Al4 Co25 (I-43m, No. 217) / r2SCAN / theoretical density 8.10 g/cm3
C1 Ga1 Zr3 (Pm-3m, No. 221) / r2SCAN / theoretical density 6.484 g/cm3 / avg. NN distance r_NN 2.435 Å / unit-cell edge length a 4.498 Å / Zr-site bond length averaged over the 2 nearest neighbours 2.249 Å
Ba2 C2 Os1 (P6_3/m, No. 176) / r2SCAN / theoretical density 6.71 g/cm3 / decomposition energy ΔE_d (compound minus competing phases) 128 meV atom⁻¹ / cohesive energy E_c 5.45 eV atom⁻¹ / Fermi-level density of states 0.27 per eV per atom
V2RuPt (Pmmm), 3 + 3 superlattice / r2SCAN / theoretical density 11.98 g/cm3 / avg. NN distance r_NN 2.648 Å / unit-cell edge length a 2.724 Å / b 3.713 Å / cell length c 16.36 Å / average distance between Pt and its 12 nearest neighbours 2.708 Å
In1 Sc1 Se2 (R-3m, No. 166) / r2SCAN / theoretical density 5.17 g/cm3 / cohesive energy E_c 4.23 eV atom⁻¹
melt-quenched amorphous 66ZnO–26ZrO2–8SnO2 (mol%) / r2SCAN+rVV10 (remark: a learned potential made the glass) / density (d) 5.539 g/cm3 / Young's modulus 103.782 GPa / mean number of nearest neighbours around a cation 4.846 / average bond distance 2.037 Å / formation energy per atom -2.249 eV atom⁻¹
melt-quenched amorphous 52Ta2O5–35Ga2O3–13Nb2O5 (mol%) / r2SCAN+rVV10 (remark: a learned potential made the glass) / mass per unit volume 6.29 g/cm3
SrS (Pm-3m) / r2SCAN / theoretical density 4.08 g/cm3 / decomposition energy ΔE_d (compound minus competing phases) 303 meV atom⁻¹; vs expt.: SrS (cubic, Fm-3m): density 3.7 g/cm³ (288 K)